formula, space group, case, method, result
tetragonal Nd2Mo2O7, No. 88, -, r2SCAN+U, frequency-pressure slope of the highest phonon mode 4.3 cm-1/GPa; Grüneisen parameter of the highest-frequency mode 1.18; lowest mode gamma of vibrations at 50 cm-1 or higher 0.48; B0 191 GPa
orthorhombic Rb2NaCoF6 (011) surface, No. 71, "terminated by half a layer of Na, with Rb beneath", r2SCAN+U, sphere-integrated magnetic moment of the topmost cobalt atoms 3.11 μ_B